{"compound": "orthorhombic PdSe2F", "space_group": "C222_1", "method": "HSE06 hybrid DFT", "unit cell volume (16 atoms) [Å³]": 304.4}
{"compound": "ZrNbP", "space_group": "Pnma", "method": "r2SCAN meta-GGA", "unit cell volume [Å³]": 205.1, "number of formula units Z": 4}
{"compound": "trigonal TiSi4C5", "space_group": "P3m1", "method": "PET-OMat-S (machine-learned potential)", "unit cell volume (Z = 1) [Å³]": 110.6}
{"compound": "monoclinic LaSr2NaTe4", "space_group": "P2/m", "method": "GGA-PBEsol", "unit cell volume [Å³]": 276.8, "number of atoms in the cell": 8}
{"compound": "TiGeO4", "space_group": "Cmmm", "method": "PBEsol+U", "unit cell volume [Å³]": 119.5, "number of formula units Z": 2}
{"compound": "triclinic Cs2PaO2F5", "space_group": "P1", "method": "r2SCAN meta-GGA", "unit cell volume [Å³]": 193.0, "number of atoms in the cell": 10}
{"compound": "monoclinic CrHo2O2S4", "space_group": "P2_1/m", "method": "r2SCAN+rVV10", "unit cell volume (18 atoms) [Å³]": 322.0, "volume per atom [Å³]": 17.89}
{"compound": "Be2Zn2S3Se", "space_group": "Pm", "method": "PET-OMat-S (machine-learned potential)", "unit cell volume (8 atoms) [Å³]": 143.6}